{"formula": "triclinic Al1 Cu1 Ni4", "sg": "P-1", "xc": "r²SCAN", "V_zz at the Cu nucleus [×10²¹ V/m²]": 1.79, "quadrupole asymmetry parameter for copper": 0.53, "absolute value of the nuclear quadrupole coupling constant of copper [MHz]": 9.52, "highest Cu NQR frequency [MHz]": 4.98, "V_zz at the Al nucleus [×10²¹ V/m²]": -0.76, "quadrupole asymmetry parameter for aluminum": 0.34}
{"formula": "CaPt", "sg": "P63/mmc", "xc": "r²SCAN", "V_zz at the Ca nucleus [×10²¹ V/m²]": 2.68, "quadrupole asymmetry parameter for calcium": 0.00, "absolute value of the nuclear quadrupole coupling constant of calcium [MHz]": 2.65, "highest Ca NQR frequency [MHz]": 0.567}
{"formula": "Sc8MgZr2", "sg": "C2/m", "xc": "r²SCAN", "V_zz at the Mg nucleus [×10²¹ V/m²]": 0.19, "quadrupole asymmetry parameter for magnesium": 0.13, "absolute value of the nuclear quadrupole coupling constant of magnesium [MHz]": 0.930, "highest Mg NQR frequency [MHz]": 0.278, "V_zz at the Zr nucleus [×10²¹ V/m²]": -2.35, "quadrupole asymmetry parameter for zirconium": 0.97}
{"formula": "orthorhombic Cd1 K1 Sb1", "sg": "Pnma", "xc": "r2SCAN+rVV10", "V_zz at the K nucleus [×10²¹ V/m²]": 0.98, "quadrupole asymmetry parameter for potassium": 0.37, "absolute value of the nuclear quadrupole coupling constant of potassium [MHz]": 1.43, "highest K NQR frequency [MHz]": 0.732, "V_zz at the Cd nucleus [×10²¹ V/m²]": 1.69, "quadrupole asymmetry parameter for cadmium": 0.64}